Q: What does MACE-MPA-0 (machine-learned potential) give for paraelectric LiNbO3 in R-3c?
A: The relative energy E_rel (reference: C2/m structure) is -12.46 meV/atom.